With r2SCAN, we obtain for Y6NiPt (Pmc21) a density of states at the Fermi level with spin-orbit coupling of 0.89 per eV per atom and an atomization energy per atom with SOC of 4.75 eV atom⁻¹. Calculations on La2MgCoTe (P4/mmm) with r2SCAN+rVV10 yield a density of states at the Fermi level with spin-orbit coupling of 0.45 per eV per atom. With r2SCAN, we obtain for tetragonal WMo₆Cr intermetallic (P4/mmm) a density of states at the Fermi level with spin-orbit coupling of 0.49 per eV per atom. With r2SCAN, we obtain for Ca2Au2Sn (C2/c) a density of states at the Fermi level with spin-orbit coupling of 0.30 per eV per atom.